DFT results

r2SCAN meta-GGA run on Nb4As3N (space group C2) finished: unit cell volume = 256.8 Å³, number of formula units Z = 2
SevenNet-0 (machine-learned potential) run on Sn8S2Se3Te3 (space group Pmm2) finished: cell volume V (16 atoms) = 477.8 Å³
AM05 run on LiBaSb (space group P63/mmc) finished: unit-cell volume (6 atoms) = 187.1 Å³
r2SCAN meta-GGA run on TlAuF2 (space group I4/mcm) finished: cell volume (Z = 4) = 309.1 Å³
r2SCAN meta-GGA run on InGa4PSb4 (space group R3m) finished: unit cell volume (hexagonal axes) = 849.8 Å³, number of formula units Z = 3
r2SCAN meta-GGA run on Ti2V2GeSi (space group P4mm) finished: volume of the conventional unit cell = 87.95 Å³, number of formula units Z = 1, volume per atom = 14.66 Å³
N12 run on CaMn2Sb2 (space group P-3m1) (remark: not the ground state) finished: volume of the conventional unit cell = 108.5 Å³, number of atoms in the cell = 5, volume per atom = 21.71 Å³
vdW-DF-cx run on CuI (space group P3m1) finished: unit cell volume (Z = 6) = 316.1 Å³, volume per atom = 26.34 Å³
PET-OMat-S (machine-learned potential) run on Cd2Re2O7 (space group Fd-3m) finished: cell volume = 1117 Å³, number of atoms in the cell = 88
r²SCAN+rVV10 run on Cu2MnSnTe3S (space group Cm) finished: volume of the conventional unit cell = 422.6 Å³, number of formula units Z = 2
MACE-MPA-0 (machine-learned potential) run on PtAl7 (space group Pmmm) finished: volume of the conventional unit cell = 127.0 Å³, number of formula units Z = 1, volume per atom = 15.88 Å³
r2SCAN meta-GGA run on vacancy-ordered double perovskite Cs2SnCl6 finished: conventional cell volume (Z = 4) = 1143 Å³
HSE06 hybrid DFT run on Rh2AgGe (space group P4/mmm) finished: conventional cell volume (4 atoms) = 57.92 Å³
PET-OMat-S (machine-learned potential) run on CoAlSi (space group P4/nmm) finished: unit cell volume = 80.40 Å³, number of formula units Z = 2
SevenNet-0+D3(BJ) (machine-learned potential) run on InS (space group C2/m) finished: unit-cell volume (Z = 4) = 185.6 Å³
PET-OMat-S (machine-learned potential) run on RbKCaSnO4 (space group P2/m) finished: unit cell volume = 127.8 Å³, number of formula units Z = 1